Calculated properties

Crystal, Space group, System, observed, Theory, Theoretical band gap Eg [eV]
In4P2NSb, Pmm2, -, -, HSE06, 0.0
GeO2 (germanium dioxide), Pnma, "(100) slab, 7.2 Å film", "bulk GeO2 (amorphous): optical gap = 5.6 eV (absorption edge, fused glass)", evGW0@r2SCAN, 5.8
Ca2Pt3Al9, C2/c, -, -, r2SCAN, 0.0
Ca3BN3, P63/m, -, -, HSE06, 2.3